First-principles data

r²SCAN+rVV10 predicts that SnCd$_{2}$Pr [P4/mmm] has a density ρ of 8.03 g/cc, an energy relative to the most stable decomposition products of 29 meV per atom and a total density of states (TDOS) at E$_{F}$ of 0.32 per eV per atom.
r²SCAN gives CrScSrO$_{4}$ [Pnma] a density ρ of 5.05 g/cc and an E$_{coh}$ per atom of 6.08 eV/atom.
r²SCAN gives CsIrS₂O₈ [C2/m] a density ρ of 4.73 g/cc.
r²SCAN predicts that Cu$_{2}$SrP$_{2}$ [I4/mmm] has a density ρ of 5.53 g/cc.
r²SCAN gives Cs4Rb2MgV2PoO8 [I-4] a density ρ of 3.83 g/cc, an energy relative to the most stable decomposition products of 94 meV per atom and an E$_{coh}$ per atom of 4.44 eV/atom.
r²SCAN predicts that IrOs$_{4}$WSc$_{2}$B$_{2}$ [P4/mbm] has a density ρ of 15.21 g/cc, an energy relative to the most stable decomposition products of 20 meV per atom, an E$_{coh}$ per atom of 7.35 eV/atom and a total density of states (TDOS) at E$_{F}$ of 0.40 per eV per atom.
r²SCAN gives Ta$_{2}$Ga$_{2}$CuLa$_{2}$NaO$_{12}$ [P4$_{2}$/n] a density ρ of 7.50 g/cc, an energy relative to the most stable decomposition products of 89 meV per atom and an E$_{coh}$ per atom of 6.16 eV/atom.
r²SCAN predicts that AgIrY$_{2}$C [P4/mmm] has a density ρ of 8.401 g/cc, a mean distance to the closest neighbouring atom of 2.405 Å, a cell parameter a of 5.018 Å, a lattice parameter c of 3.845 Å and a ⟨d⟩ from the Ag site to its 22 NNs of 3.612 Å.
r²SCAN+rVV10 predicts that Mo$_{14}$V$_{14}$O$_{76}$Te [R3] has a density ρ of 3.85 g/cc, an energy relative to the most stable decomposition products of 124 meV per atom and an E$_{coh}$ per atom of 5.70 eV/atom.
r²SCAN+U predicts that LiW3O5N [Cmc21] has a density ρ of 9.54 g/cc and an energy relative to the most stable decomposition products of 97 meV per atom.
r²SCAN gives InAu$_{2}$Ag$_{3}$ [C2/m] a density ρ of 12.78 g/cc, an energy relative to the most stable decomposition products of 21 meV per atom, an E$_{coh}$ per atom of 3.09 eV/atom and a total density of states (TDOS) at E$_{F}$ of 0.28 per eV per atom.
r²SCAN gives CuSbTe [Pnma] a density ρ of 6.09 g/cc, an E$_{coh}$ per atom of 2.98 eV/atom and a total density of states (TDOS) at E$_{F}$ of 0.028 per eV per atom.
HSE predicts that NiScLiSi [F-43m] (under biaxial strain of +1.2% in the (001) plane) has a density ρ of 4.334 g/cc, a mean distance to the closest neighbouring atom of 2.584 Å, a minimum distance from Si to its nearest neighbors of 2.584 Å, a largest Si–ligand distance in the first coordination shell of 2.584 Å and an ε$_{⊥}$ (normal to the (001) plane) of -0.853 %.
r²SCAN+D4 gives PtTaTe$_{5}$ [Pmma] a density ρ of 8.05 g/cc and a total density of states (TDOS) at E$_{F}$ of 0.191 per eV per atom.
r²SCAN predicts that Ag2MgGeTe4 [I-42m] has a density ρ of 5.34 g/cc, an energy relative to the most stable decomposition products of 15 meV per atom and an E$_{coh}$ per atom of 2.87 eV/atom.
r²SCAN gives amorphous Co69P24Mo7 (remark: a learned potential made the glass) a density ρ of 8.11 g/cc.
GGA-PBEsol predicts that Al$_{2}$GaAu$_{2}$ [Cmc2$_{1}$] has a density ρ of 9.886 g/cc, a mean distance to the closest neighbouring atom of 2.555 Å, a cell parameter a of 4.281 Å, a lattice parameter b of 13.16 Å, a lattice parameter c of 6.171 Å and an average Al-site bond length (first coordination sphere) of 2.689 Å.
r²SCAN+rVV10 gives Ge$_{3}$P$_{4}$ [P-43m] a density ρ of 4.03 g/cc, an energy relative to the most stable decomposition products of 35 meV per atom and an E$_{coh}$ per atom of 3.75 eV/atom.
r²SCAN predicts that ScZn2Ga [Cm] has a density ρ of 6.07 g/cc, an energy relative to the most stable decomposition products of 23 meV per atom, an E$_{coh}$ per atom of 2.90 eV/atom and a total density of states (TDOS) at E$_{F}$ of 0.20 per eV per atom.
r²SCAN+rVV10 gives Ti$_{2}$HfO$_{6}$ [I4$_{1}$/amd] a density ρ of 5.60 g/cc, an energy relative to the most stable decomposition products of 51 meV per atom and an E$_{coh}$ per atom of 7.23 eV/atom.
r²SCAN+rVV10 gives Te$_{0.45}$Ge$_{0.44}$Se$_{0.11}$ glass (remark: a learned potential made the glass) a density ρ of 5.31 g/cc.
r²SCAN+rVV10 gives amorphous Ga20Ge18S62 (remark: a learned potential made the glass) a density ρ of 3.14 g/cc.
r²SCAN predicts that Ti$_{2}$Cu$_{2}$O$_{5}$ [P-1] has a density ρ of 3.56 g/cc, an energy relative to the most stable decomposition products of 98 meV per atom and an E$_{coh}$ per atom of 5.77 eV/atom.
r²SCAN+rVV10 predicts that Al$_{0.65}$La$_{0.35}$O$_{x}$ glass (remark: a learned potential made the glass) has a density ρ of 4.61 g/cc.